Calculated properties

- zincblende cadmium telluride [F-43m], vacancy–H complex (Vac_Cd–H_i): HSE06 hybrid DFT complex binding energy (Vac_Cd[0] + H_i[+1] → (Vac_Cd-H_i)[+1], positive if bound) 0.80 eV, complex binding energy (Vac_Cd[-2] + H_i[+1] → (Vac_Cd-H_i)[-1], positive if bound) 1.31 eV